The (010) surface of fergusonite YNbO4 (space group C2/c) (ending in 2 O over Y, from the bulk band edges) was studied in HSE, where its surface ionization energy equals 8.42 eV.

Within r²SCAN+U, the (10-14) surface of MnVO2 (space group R-3m) is found to have a surface ionization energy of 2.49 eV.

Within r²SCAN, ZnCdSeS(10-14) surface (space group R3m) (terminated by Zn over Se, from the bulk band edges) is found to have a surface ionization energy of 6.10 eV.

AuK5Cl4(110) surface (space group C2/m) (12.6 Å film) was studied in TASK, where its surface ionization energy equals 5.40 eV.

Sn2K2Se5(110) surface (space group C2/c) was studied in r²SCAN+rVV10, where its surface ionization energy equals 5.22 eV.

Within rMS-RPBEl, PbCs2SbH(010) surface (space group P21/m) (9.3 Å film) is found to have a surface ionization energy of 2.45 eV.

Ga2In2N3As(010) surface (space group Cm) (6.8 Å film) was studied in HSE, where its surface ionization energy equals 5.48 eV.

8H-TaCrBa2O6(11-20) surface was studied in r²SCAN+U, where its surface ionization energy equals 5.05 eV.